DFT results

hexagonal Mo$_{3}$VSe$_{8}$ [#187], at 300 K by r2SCAN+rVV10 => lattice thermal conductivity (a) 43 W/(m K), lattice thermal conductivity (b) 43 W/(m K), lattice thermal conductivity (c) 1.3 W/(m K)
monoclinic Sn$_{2}$MgCaO$_{6}$ [#12], 2 + 2 superlattice by DD-RSH-CAM => calculated band gap 5.45 eV
Zr3NiO [Cmcm], (010) surface, ending in 2 O over Zr by r2SCAN meta-GGA => work function 3.24 eV
LaAgO3 [R-3c] by r2SCAN meta-GGA => net moment 0.00 μB per atom
monoclinic AgTeO$_{3}$ [#14] by r2SCAN meta-GGA => mean electron mass 1.00 electron masses
monoclinic AuCu$_{2}$NaCl$_{8}$ [#10] by r2SCAN+rVV10 => electron mass (along b) 6.7 m_e, electron mass (at 8° from a) 22 m_e
NaAcRuH6 [P3m1] by r2SCAN meta-GGA => energy above hull 0.0 meV/atom, cohesive energy 3.28 eV/atom, density 5.88 g/cm³, formation energy with spin-orbit coupling -0.509 eV/atom
monoclinic ordered YSc$_{0.5}$Ga$_{0.5}$N$_{2}$ [#12] by PET-OMat-S+D3(BJ) (machine-learned potential) => energy of formation -1.45 eV per atom
tetragonal Ga$_{2}$NiFe$_{5}$ [#139] by PET-OMat-S (machine-learned potential) => bulk modulus 136 GPa
orthorhombic AlErGe [#63] by r2SCAN with spin–orbit coupling (remark: The undoped crystal's own electrons and holes change the coefficient by 10 μV/K or more up to 10²¹ per cm³ at 300 K, up to 10²¹ at 600 K and up to 10²¹ at 900 K, and the second set's often at heavier doping and lower temperature too. Those values hang on the overlap, and on giving electrons and holes the same relaxation time. r2SCAN can close a real gap) => undoped conductivity over relaxation time (a, 300 K) 470 ×10¹⁸ per Ω m s, undoped conductivity over relaxation time (a, 600 K) 480 ×10¹⁸ per Ω m s, undoped conductivity over relaxation time (a, 900 K) 480 ×10¹⁸ per Ω m s, undoped conductivity over relaxation time (b, 300 K) 240 ×10¹⁸ per Ω m s, undoped conductivity over relaxation time (b, 600 K) 240 ×10¹⁸ per Ω m s, undoped conductivity over relaxation time (b, 900 K) 230 ×10¹⁸ per Ω m s
cubic SnTi$_{3}$ [#221] by r2SCAN meta-GGA => colour CIELAB (L*) 79, colour CIELAB (a*) -2, colour CIELAB (b*) 5, colour CIELAB (C*) 6
tetragonal AuPt$_{6}$Fe [#123] by r2SCAN meta-GGA => resistivity times mean free path along worst axis 9.64 ×10⁻¹⁶ Ω m², spin polarisation of current 22 %
orthorhombic ordered CdSe$_{0.75}$S$_{0.25}$ [#31], Va$_{S}$ defect, in the growth that favours it most by r2SCAN+rVV10 with HSE06 band edges (remark: further charges may be stable) => formation energy with Fermi level in mid gap 1.15 eV
monoclinic V$_{6}$O$_{13}$ [#12] by GGA-PBE => bulk modulus 161 GPa
tetragonal ZnAg$_{5}$F$_{8}$ [#82] by r2SCAN meta-GGA => Curie Weiss temperature 8.2 K
monoclinic V$_{2}$NaRb$_{3}$O$_{7}$ [#12] by r2SCAN meta-GGA => shear modulus 20.2 GPa, Young's modulus 51.0 GPa, Poisson ratio 0.26, density 3.60 g/cm³, hydrostatic bulk modulus 33.8 GPa, universal anisotropy index 0.74